Calculated properties

At the DFT-r2SCAN level, Ca₃Pd₄Ga₂ [C2/m, #12] shows an average atomic basin volume of calcium from Bader analysis of 14.7 Å^3, an average atomic basin volume of palladium from Bader analysis of 26.0 Å^3 and an average atomic basin volume of gallium from Bader analysis of 20.5 Å^3.
At the DFT-r2SCAN level, Ra2ZrSnO6 [Fm-3m] shows an average atomic basin volume of radium from Bader analysis of 24.3 Å^3, an average atomic basin volume of zirconium from Bader analysis of 10.0 Å^3, an average atomic basin volume of tin from Bader analysis of 9.9 Å^3 and an average atomic basin volume of oxygen from Bader analysis of 13.4 Å^3.
According to DFT-r2SCAN, CrW₂TeO₁₂ [P1, #1] has an average atomic basin volume of chromium from Bader analysis of 6.2 Å^3, an average atomic basin volume of tungsten from Bader analysis of 9.0 Å^3, an average atomic basin volume of tellurium from Bader analysis of 8.1 Å^3 and an average atomic basin volume of oxygen from Bader analysis of 13.5 Å^3.
At the DFT-r2SCAN level, MoMnP [P2₁/m, #11] shows an average atomic basin volume of molybdenum from Bader analysis of 13.7 Å^3, an average atomic basin volume of manganese from Bader analysis of 9.8 Å^3 and an average atomic basin volume of phosphorus from Bader analysis of 14.6 Å^3.
According to r2SCAN+rVV10, Rb₂K₃AgBr₆ [C2/m, #12] has an average atomic basin volume of rubidium from Bader analysis of 28.2 Å^3, an average atomic basin volume of potassium from Bader analysis of 22.2 Å^3, an average atomic basin volume of silver from Bader analysis of 23.0 Å^3 and an average atomic basin volume of bromine from Bader analysis of 44.5 Å^3.
According to DFT-r2SCAN, K₅GaSn₂ [P2₁/m, #11] has an average atomic basin volume of potassium from Bader analysis of 28.5 Å^3, an average atomic basin volume of gallium from Bader analysis of 43.1 Å^3 and an average atomic basin volume of tin from Bader analysis of 74.6 Å^3.
According to DFT-r2SCAN, Mg₁₄ZnGa [P6̄m2, #187] has an average atomic basin volume of magnesium from Bader analysis of 12.2 Å^3, an average atomic basin volume of zinc from Bader analysis of 46.5 Å^3 and an average atomic basin volume of gallium from Bader analysis of 45.9 Å^3.
At the r2SCAN+rVV10 level, TlAgHg2Cl8 [P-1] shows an average atomic basin volume of thallium from Bader analysis of 18.3 Å^3, an average atomic basin volume of silver from Bader analysis of 19.7 Å^3, an average atomic basin volume of mercury from Bader analysis of 21.5 Å^3 and an average atomic basin volume of chlorine from Bader analysis of 29.2 Å^3.
According to DFT-r2SCAN, Ba₂Pd₄SnAs₃ [P4̄m2, #115] has an average atomic basin volume of barium from Bader analysis of 24.6 Å^3, an average atomic basin volume of palladium from Bader analysis of 20.6 Å^3, an average atomic basin volume of tin from Bader analysis of 21.8 Å^3 and an average atomic basin volume of arsenic from Bader analysis of 21.8 Å^3.
According to DFT-r2SCAN, Zr2PtGa8 [P4/mmm] has an average atomic basin volume of zirconium from Bader analysis of 15.0 Å^3, an average atomic basin volume of platinum from Bader analysis of 22.2 Å^3 and an average atomic basin volume of gallium from Bader analysis of 17.2 Å^3.
According to r2SCAN+rVV10, NiAu₂Sb₆ [P3̄1m, #162] has an average atomic basin volume of nickel from Bader analysis of 15.6 Å^3, an average atomic basin volume of gold from Bader analysis of 23.4 Å^3 and an average atomic basin volume of antimony from Bader analysis of 26.2 Å^3.
At the r2SCAN+rVV10 level, ThSnCl6 [P-31c] shows an average atomic basin volume of thorium from Bader analysis of 20.2 Å^3, an average atomic basin volume of tin from Bader analysis of 21.9 Å^3 and an average atomic basin volume of chlorine from Bader analysis of 33.2 Å^3.
At the DFT-r2SCAN level, Ba₂Rh₂Cu [Immm, #71] shows an average atomic basin volume of barium from Bader analysis of 26.0 Å^3, an average atomic basin volume of rhodium from Bader analysis of 24.4 Å^3 and an average atomic basin volume of copper from Bader analysis of 18.5 Å^3.
At the r2SCAN+rVV10 level, KSbPo₂ [C2/c, #15] shows an average atomic basin volume of potassium from Bader analysis of 22.9 Å^3, an average atomic basin volume of antimony from Bader analysis of 34.4 Å^3 and an average atomic basin volume of polonium from Bader analysis of 52.7 Å^3.
At the DFT-r2SCAN level, low-temperature Ni₃Sn₂ shows an average atomic basin volume of nickel from Bader analysis of 12.6 Å^3 and an average atomic basin volume of tin from Bader analysis of 18.2 Å^3.
At the DFT-r2SCAN level, La₃Rh₂Ga₄ [C2/m, #12] shows an average atomic basin volume of lanthanum from Bader analysis of 23.5 Å^3, an average atomic basin volume of rhodium from Bader analysis of 22.4 Å^3 and an average atomic basin volume of gallium from Bader analysis of 21.5 Å^3.
At the r2SCAN+rVV10 level, RaP₂ [P2₁/c, #14] shows an average atomic basin volume of radium from Bader analysis of 31.1 Å^3 and an average atomic basin volume of phosphorus from Bader analysis of 26.8 Å^3.
According to DFT-r2SCAN, La₂Rh₃GeSi₄ [P4̄m2, #115] has an average atomic basin volume of lanthanum from Bader analysis of 20.2 Å^3, an average atomic basin volume of rhodium from Bader analysis of 20.5 Å^3, an average atomic basin volume of germanium from Bader analysis of 18.4 Å^3 and an average atomic basin volume of silicon from Bader analysis of 14.8 Å^3.
According to DFT-r2SCAN, Ca₂Au₈Sn [C2/m, #12] has an average atomic basin volume of calcium from Bader analysis of 13.2 Å^3, an average atomic basin volume of gold from Bader analysis of 22.0 Å^3 and an average atomic basin volume of tin from Bader analysis of 23.2 Å^3.
At the DFT-r2SCAN level, Cr₂CoPd₉ [P4/mmm, #123] shows an average atomic basin volume of chromium from Bader analysis of 10.7 Å^3, an average atomic basin volume of cobalt from Bader analysis of 11.1 Å^3 and an average atomic basin volume of palladium from Bader analysis of 15.8 Å^3.
At the r2SCAN+rVV10 level, (NH4)2Mo4O13 [P-1] shows an average atomic basin volume of nitrogen from Bader analysis of 15.1 Å^3, an average atomic basin volume of hydrogen from Bader analysis of 2.6 Å^3, an average atomic basin volume of molybdenum from Bader analysis of 9.4 Å^3 and an average atomic basin volume of oxygen from Bader analysis of 15.4 Å^3.
At the DFT-r2SCAN level, Cu₁₂ZnAl₃ [P4/mmm, #123] shows an average atomic basin volume of copper from Bader analysis of 13.3 Å^3, an average atomic basin volume of zinc from Bader analysis of 11.7 Å^3 and an average atomic basin volume of aluminum from Bader analysis of 7.2 Å^3.
According to r2SCAN+rVV10, La3GeN [P4/mbm] has an average atomic basin volume of lanthanum from Bader analysis of 24.3 Å^3, an average atomic basin volume of germanium from Bader analysis of 37.8 Å^3 and an average atomic basin volume of nitrogen from Bader analysis of 14.8 Å^3.
According to DFT-r2SCAN, SrZnS₂ [Pnma, #62] has an average atomic basin volume of strontium from Bader analysis of 19.3 Å^3, an average atomic basin volume of zinc from Bader analysis of 13.8 Å^3 and an average atomic basin volume of sulfur from Bader analysis of 30.9 Å^3.
At the DFT-r2SCAN level, Cs₂Li₂PuO₆ [R3̄m, #166] shows an average atomic basin volume of cesium from Bader analysis of 33.1 Å^3, an average atomic basin volume of lithium from Bader analysis of 3.5 Å^3, an average atomic basin volume of plutonium from Bader analysis of 12.3 Å^3 and an average atomic basin volume of oxygen from Bader analysis of 17.3 Å^3.
At the r2SCAN+rVV10 level, C₂₆H₄₂Cl₄N₄O [P1, #1] shows an average atomic basin volume of carbon from Bader analysis of 8.8 Å^3, an average atomic basin volume of hydrogen from Bader analysis of 5.6 Å^3, an average atomic basin volume of oxygen from Bader analysis of 20.0 Å^3, an average atomic basin volume of nitrogen from Bader analysis of 11.1 Å^3 and an average atomic basin volume of chlorine from Bader analysis of 34.9 Å^3.
At the DFT-r2SCAN level, TiNb2Zn [P4mm] shows an average atomic basin volume of titanium from Bader analysis of 12.2 Å^3, an average atomic basin volume of niobium from Bader analysis of 18.4 Å^3 and an average atomic basin volume of zinc from Bader analysis of 17.9 Å^3.
At the DFT-r2SCAN level, KLiBeH4 [P21/m] shows an average atomic basin volume of potassium from Bader analysis of 20.3 Å^3, an average atomic basin volume of lithium from Bader analysis of 3.8 Å^3, an average atomic basin volume of beryllium from Bader analysis of 2.1 Å^3 and an average atomic basin volume of hydrogen from Bader analysis of 13.0 Å^3.
At the DFT-r2SCAN level, Ca2Zn3Ge [Pmc21] shows an average atomic basin volume of calcium from Bader analysis of 14.3 Å^3, an average atomic basin volume of zinc from Bader analysis of 21.9 Å^3 and an average atomic basin volume of germanium from Bader analysis of 28.6 Å^3.
According to r2SCAN+rVV10, CuAlGeTe₄ [I4̄, #82] has an average atomic basin volume of copper from Bader analysis of 17.1 Å^3, an average atomic basin volume of aluminum from Bader analysis of 8.7 Å^3, an average atomic basin volume of germanium from Bader analysis of 20.6 Å^3 and an average atomic basin volume of tellurium from Bader analysis of 39.3 Å^3.
According to r2SCAN+U, InTiVF₆ [C2/c, #15] has an average atomic basin volume of indium from Bader analysis of 30.9 Å^3, an average atomic basin volume of titanium from Bader analysis of 8.3 Å^3, an average atomic basin volume of vanadium from Bader analysis of 10.9 Å^3 and an average atomic basin volume of fluorine from Bader analysis of 16.2 Å^3.
According to r2SCAN+rVV10, Cs₃Tl₃SrBr₈ [R3̄m, #166] has an average atomic basin volume of cesium from Bader analysis of 39.6 Å^3, an average atomic basin volume of thallium from Bader analysis of 33.9 Å^3, an average atomic basin volume of strontium from Bader analysis of 19.5 Å^3 and an average atomic basin volume of bromine from Bader analysis of 43.3 Å^3.